SnSiO₄ [No. 141]
functional: a calculation of effective masses (r2SCAN on HSE06's structure, without spin-orbit coupling)
hole mass in the lightest direction: 1.87 mₑ
hole mass in the heaviest direction: 5.93 mₑ
holes' distance to the next band at their edge: 0.34 eV
electrons' least distance to the next band, among the states near their edge: 1.94 eV
holes' least distance to the next band, among the states near their edge: 0.26 eV